First-principles data

crystal; space group; functional; remark; result
TlSm2Te; Cmcm; Boltzmann equation in r2SCAN; "without scattering by electrons; metallic, and in good metals electrons carry most of the heat; the lattice part leaves out scattering by electrons, so may be too high"; "κ_L anisotropy (max/min) at 300 K from the r²SCAN phonon BTE 2.24; lowest directional κ_L at 300 K (r2SCAN) 3.34 W m⁻¹ K⁻¹; isotropic average of the lattice thermal conductivity tensor at 300 K (Boltzmann transport, r2SCAN meta-GGA) 5.99 W m⁻¹ K⁻¹"
ZnYb2Se4; Fd-3m; Boltzmann equation in r2SCAN; without scattering by electrons or spins; "κ_L anisotropy (max/min) at 300 K from the r²SCAN phonon BTE 1.00; lowest directional κ_L at 300 K (r2SCAN) 4.47 W m⁻¹ K⁻¹; isotropic average of the lattice thermal conductivity tensor at 300 K (Boltzmann transport, r2SCAN meta-GGA) 4.47 W m⁻¹ K⁻¹"
Al5AgS8; F-43m; Boltzmann equation in r2SCAN+rVV10; -; "κ_L anisotropy (max/min) at 300 K from the r²SCAN phonon BTE 1.00; smallest principal value of the lattice thermal conductivity tensor at 300 K from the Boltzmann transport equation with r²SCAN 3.44 W m⁻¹ K⁻¹; r2SCAN+vdW average phonon linewidth-to-frequency ratio at 300 K 2.1 %; isotropic average of the lattice thermal conductivity tensor at 300 K (Boltzmann transport, r2SCAN meta-GGA) 3.44 W m⁻¹ K⁻¹"